Computed values

Task: estimate the HSE06 result for Mg6AuAg (I4/mmm).
Answer: electronic DOS in a window of about ±0.2 eV centered on the Fermi energy 0.276 states/eV per atom

Task: estimate the r2SCAN result for BaSb2O6 (P4/mmm).
Answer: electronic DOS in a window of about ±0.2 eV centered on the Fermi energy 0.190 states/eV per atom

Task: estimate the LDA (VWN) result for Pt2CuLi (Pmmm).
Answer: electronic DOS in a window of about ±0.2 eV centered on the Fermi energy 0.755 states/eV per atom and mean Fermi velocity ⟨v_F⟩ 4.004 10⁵ m/s

Task: estimate the PBEsol result for a film, in (110) orientation, of MgSc2Ir (thickness t ≈ 9 Å (ordered-cell indices), Co substitution at the outermost Ir sites).
Answer: electronic DOS in a window of about ±0.2 eV centered on the Fermi energy 0.838 states/eV per atom

Q: What does r2SCAN give for NbCdI4 (C2/m) (keeping the VCdI4 lattice)?
A: The electronic DOS in a window of about ±0.2 eV centered on the Fermi energy is 1.035 states/eV per atom.

Task: estimate the optB86b-vdW result for SrZnInSi2 (Imm2).
Answer: electronic DOS in a window of about ±0.2 eV centered on the Fermi energy 0.236 states/eV per atom

Task: estimate the r2SCAN result for the (001) WPd4 surface (I4/m) (film 7.6 angstroms in thickness).
Answer: electronic DOS in a window of about ±0.2 eV centered on the Fermi energy 0.804 states/eV per atom

Q: What does PBEsol give for Ba2Ni2Pd2Sb3 (I-4m2) (keeping the Ba2Pt2Pd2Sb3 lattice)?
A: The electronic DOS in a window of about ±0.2 eV centered on the Fermi energy is 0.643 states/eV per atom, the arithmetic mean of the Voigt and Reuss shear moduli is 27.47 GPa, the Hill Young's modulus E_H is 71.24 GPa, the elastic tensor component C11 is 94.67 GPa, the elastic tensor component C12 is 34.29 GPa and the elastic tensor component C13 is 43.42 GPa.

Q: What does r²SCAN+rVV10 give for hexagonal Sb2Te (P-3m1) (+3% biaxial strain in the (0001) plane)?
A: The electronic DOS in a window of about ±0.2 eV centered on the Fermi energy is 0.061 states/eV per atom, the total energy per atom referenced to zero strain is 13.24 meV/atom and the average in-plane normal stress (+ tensile, − compressive) is 2.226 GPa.

Q: What does HSE06 give for SrRu2BGe2 (P4/mmm)?
A: The electronic DOS in a window of about ±0.2 eV centered on the Fermi energy is 0.267 states/eV per atom.

Task: estimate the r2SCAN result for Ag3In2 (Fddd).
Answer: electronic DOS in a window of about ±0.2 eV centered on the Fermi energy 0.307 states/eV per atom

Q: What does LDA give for Nb2ZrS4Te2 (P-3m1)?
A: The electronic DOS in a window of about ±0.2 eV centered on the Fermi energy is 0.638 states/eV per atom.

Q: What does SCAN+rVV10 give for Mg2PtZn3 (R-3m)?
A: The electronic DOS in a window of about ±0.2 eV centered on the Fermi energy is 0.250 states/eV per atom.

Q: What does r2SCAN give for TiCuZn (P4mm)?
A: The electronic DOS in a window of about ±0.2 eV centered on the Fermi energy is 0.892 states/eV per atom, the direction-averaged Drude plasma frequency is 5.519 eV, the unscreened plasma energy in the basal plane is 5.885 eV, the ħω_p,c is 4.703 eV, the direction-averaged ρλ is 7.659 10⁻¹⁶ Ω m² and the in-plane ρ_0 × λ (⊥ c) is 6.456 10⁻¹⁶ Ω m².

Q: What does AM05 give for TcCuF6 (R-3) (biaxially strained by -1.5% in the (0001) plane) (remark: doubtful: the average over energy may be far from the value at the Fermi level itself, and can even change the other way)?
A: The electronic DOS in a window of about ±0.2 eV centered on the Fermi energy is 1.472 states/eV per atom.

Task: estimate the LDA result for Hf3AuCu2Zn3 (P-62m).
Answer: electronic DOS in a window of about ±0.2 eV centered on the Fermi energy 0.668 states/eV per atom